Compound  Space group  Functional  Remark  Result
Sn2S3  C2/m  rev-vdW-DF2  -  unit cell volume 231.4 Å³; number of atoms in the cell 10
MoGeSi  P4/nmm  PBEsol  -  unit cell volume 88.70 Å³; number of formula units Z 2
InVO4  F-43m  rSCAN  -  unit cell volume 632.4 Å³; number of formula units Z 4; volume per atom 26.35 Å³
CuIF6  R-3  r²SCAN  -  unit cell volume (hexagonal axes, 24 atoms) 413.4 Å³
CdIn$_2$SiO$_6$  R3  PBEsol  -  unit cell volume (hexagonal axes, Z = 3) 343.3 Å³; volume per atom 11.44 Å³
MnCu$_5$  Amm2  PBEsol  not the ground state  unit cell volume 139.8 Å³; number of formula units Z 2
La$_2$FeAlO$_6$  R$\bar{3}$  SevenNet-l3i5 (machine-learned potential)  -  unit cell volume (hexagonal axes, 30 atoms) 352.9 Å³
V$_2$Ir$_3$Al  P4/mmm  AM05  -  unit cell volume 80.43 Å³; number of formula units Z 1
Sr$_2$NbTiO$_6$  P4/mmm  LDA  -  unit cell volume (10 atoms) 121.4 Å³
Ba$_4$HfO$_6$  R$\bar{3}$c  PBEsol  -  unit cell volume (hexagonal axes) 1172 Å³; number of formula units Z 6; volume per atom 17.76 Å³
AgAlSn  F$\bar{4}$3m  optPBE-vdW  -  unit cell volume 276.5 Å³; number of atoms in the cell 12
Pt$_2$In$_3$Sn  R3m  PET-MAD-S 1.6 (machine-learned potential)  -  unit cell volume (hexagonal axes, 18 atoms) 395.7 Å³
Ce$_2$Cl$_3$Br$_3$  Pm  PET-OMat-S (machine-learned potential)  -  unit cell volume 233.8 Å³; number of formula units Z 1
NaBC  P6$_3$/mmc  WC  -  unit cell volume (6 atoms) 56.73 Å³
Ta$_8$HgSe  P4/nmm  r2SCAN+rVV10  -  unit cell volume 367.4 Å³; number of formula units Z 2; volume per atom 18.37 Å³
Cu3In2  P-3m1  SG4  -  unit cell volume 81.86 Å³; number of formula units Z 1; volume per atom 16.37 Å³